Formula, Symmetry, System, Functional, Remark, Result
enargite-type copper selenophosphate, -, "tellurium at the copper position (site 2 of 2), 1 in 12", SCAN+rVV10, doubtful: it includes the strain energy of another functional's geometry, substitution energy 2.23 eV
hexagonal Mg2Co3O8, P6_3mc, -, r2SCAN+U, -, electron mass (in the ab plane) 1.9 m_e
tetragonal La2Rh4ZnAs3, P-4m2, -, DFT (r2SCAN), -, interband ε2 (0.5 eV) 48; interband ε2 (0.75 eV) 32; interband ε2 (1 eV) 29; interband ε2 (1.25 eV) 25; interband ε2 (1.5 eV) 19; interband ε2 (2 eV) 17
tetragonal Ba2RuAgC, P4/mmm, -, MACE-MPA-0 (machine-learned potential), -, lowest optical phonon at the zone centre (negative if imaginary) 35.62 cm⁻¹